First-principles data

We ran DFT-r2SCAN on Pb substituting for Ga (next to 2 Ga, 3 Hf and 4 Zr) in ordered Hf0.5Zr0.5Ga (space group Cc, no. 9) (1 in 16) and found that its density of states within about 0.4 eV of the Fermi level is 0.510 states/eV per atom. When Sc2SbTe (space group R-3m, no. 166) is calculated with optB86b-vdW, the density of states within about 0.4 eV of the Fermi level is 0.561 states/eV per atom.